{"formula": "Be2CaP2", "sg": "P-3m1", "xc": "r2SCAN", "Bader volume averaged over Ca sites [Å3]": 12.9, "Bader volume averaged over Be sites [Å3]": 2.4, "Bader volume averaged over P sites [Å3]": 31.2}
{"formula": "Zn4ScY3", "sg": "R-3m", "xc": "r2SCAN", "average volume per atom [Å^3/atom]": 21.6}
{"formula": "RhSbSe", "sg": "P2_13", "xc": "r2SCAN", "m*_DOS (electrons) [m_0]": 5.1, "effective density of states in the conduction band at 300 K [cm⁻³]": 2.9e+20, "spacing of the two lowest CBs [eV]": 0.00, "hole effective mass [m_0]": 0.39, "hole density-of-states effective mass [m_0]": 2.1, "effective density of states in the valence band at 300 K [cm⁻³]": 7.5e+19}
{"formula": "C16H7CuN9", "sg": "P-1", "xc": "r2SCAN+rVV10", "magnetization [T]": 0.031}